Formula & Space group & Theory & Result \\
\hline
Tl$_{2}$SCl$_{6}$ & Fm-3m & DFT (PBEsol) & conventional cell volume 889.8 Å³; number of atoms in the cell 36 \\
BaCa$_{2}$O$_{3}$ & P-3m1 & DFT (r2SCAN) & unit cell volume (6 atoms) 96.24 Å³ \\
Pd3In & Pm-3m & DFT (r2SCAN) & cell volume (4 atoms) 63.97 Å³ \\
Mg$_{6}$ZnInGa & P-62c & DFT (LDA) & volume of the unit cell (Z = 2) 351.6 Å³ \\
SrMg11Pt & C2/m & DFT (r2SCAN) & conventional cell volume (Z = 2) 599.6 Å³; volume per atom 23.06 Å³ \\
dicalcium silicate & P2$_{1}$/m & DFT (PBEsol) & unit-cell volume 180.9 Å³; number of atoms in the cell 14; volume per atom 12.92 Å³ \\
Mn$_{2}$PCl & P-6m2 & r²SCAN+rVV10 & unit cell volume 72.12 Å³; number of formula units Z 1; volume per atom 18.03 Å³ \\
Si$_{2}$GeSn & P-4m2 & vdW-DF-cx & volume of the unit cell 99.06 Å³; number of formula units Z 1 \\
VMn & Pm-3m & r²SCAN+rVV10 & unit cell volume 25.82 Å³; number of formula units Z 1; volume per atom 12.91 Å³ \\
WOBr3 & Immm & DFT (r2SCAN) & cell volume (20 atoms) 539.2 Å³ \\
Ti$_{3}$S$_{5}$Se & R3 & r²SCAN+rVV10 & volume of the conventional unit cell (hexagonal axes) 533.5 Å³; number of atoms in the cell 27 \\
Rb$_{3}$YF$_{6}$ & P2$_{1}$/c & DFT (PBEsol) & cell volume 411.8 Å³; number of formula units Z 2 \\
magnesium sulfate & F-43m & DFT (PBE) & unit cell volume (24 atoms) 488.4 Å³; volume per atom 20.35 Å³ \\
C15 LuFe2 & Fd-3m & RPBE & unit cell volume (24 atoms) 379.7 Å³ \\
Ca$_{4}$Ni$_{3}$C$_{5}$ & C2/m & DFT (r2SCAN) & cell volume V 372.2 Å³; number of atoms in the cell 24; volume per atom 15.51 Å³ \\
Fe$_{2}$PdSb$_{6}$ & Pnnm & r²SCAN+rVV10 & cell volume 380.2 Å³; number of atoms in the cell 18 \\